Computed values

| formula | symmetry | system | theory | average bond length from Pt to its 12 closest atoms [Å] |
|---|---|---|---|---|
| WPtRhCo | Ama2 | superlattice, 1/1 stacking | DFT (r2SCAN) | 2.706 |